With r2SCAN+rVV10 and r2SCAN, we obtain for Ag2HgSiSe3S [Cm] an elastic stiffness C11 of 61.5 GPa, an elastic stiffness C12 of 39.1 GPa, an elastic stiffness C13 of 46.6 GPa, an elastic stiffness C22 of 60.7 GPa, an elastic stiffness C23 of 33.6 GPa and an elastic stiffness C33 of 55.2 GPa. With r2SCAN meta-GGA, we obtain for ScMn2Pd9 [P4/mmm] an elastic stiffness C11 of 205 GPa, an elastic stiffness C12 of 136 GPa, an elastic stiffness C13 of 139 GPa, an elastic stiffness C33 of 205 GPa, an elastic stiffness C44 of 85.7 GPa and an elastic stiffness C66 of 82.9 GPa. Calculations on Sr2InGa2 [C2/m] with r2SCAN meta-GGA yield an elastic stiffness C46 of 4.2 GPa. With r2SCAN meta-GGA, we obtain for Pd6GaTe [P4/mmm] an elastic stiffness C11 of 203 GPa, an elastic stiffness C12 of 135 GPa, an elastic stiffness C13 of 138 GPa, an elastic stiffness C33 of 201 GPa, an elastic stiffness C44 of 51.0 GPa and an elastic stiffness C66 of 52.6 GPa. With r2SCAN+rVV10, we obtain for C10H15Br2N3Zn [P-1] an elastic stiffness C45 of 0.1 GPa, an elastic stiffness C46 of -0.1 GPa and an elastic stiffness C56 of 1.6 GPa. With r2SCAN+rVV10, we obtain for LaO [Fddd] an elastic stiffness C44 of 23.7 GPa, an elastic stiffness C55 of 39.9 GPa and an elastic stiffness C66 of 32.4 GPa. Calculations on PdIn8Sn2 [C2/m] with r2SCAN meta-GGA yield an elastic stiffness C11 of 56.4 GPa, an elastic stiffness C12 of 33.9 GPa, an elastic stiffness C13 of 44.6 GPa, an elastic stiffness C22 of 60.5 GPa, an elastic stiffness C23 of 39.4 GPa and an elastic stiffness C33 of 61.8 GPa. Calculations on ordered Ba0.75Ca0.25Al2 [R3m] with r2SCAN meta-GGA yield an elastic stiffness C11 of 92.9 GPa, an elastic stiffness C12 of 24.4 GPa, an elastic stiffness C13 of 23.6 GPa, an elastic stiffness C33 of 91.9 GPa, an elastic stiffness C44 of 31.9 GPa and an elastic stiffness C14 of -2.0 GPa.